DFT results

HSE06 + spin-orbit coupling gives the InP/Hg₀.₄₃₇₅Zn₀.₅Mg₀.₀₆₂₅Se heterojunction, strained to InP (110) (remark: this method failed a lab check: barrier for electrons) a CBM of the second layer relative to the first layer of -0.485 eV. r²SCAN+U gives monoclinic Co₄InO₈ (cobalt indium oxide) in Cm a 3d-projected electron count per Co site in the occupied bands of 7.1, an occupied Co 3d band center relative to the valence band maximum of -2.38 eV, a 5s-projected electron count per In site in the occupied bands of 0.5, an occupied In 5s band center relative to the valence band maximum of -5.49 eV, a 5p-projected electron count per In site in the occupied bands of 0.7 and an occupied In 5p band center relative to the valence band maximum of -4.36 eV.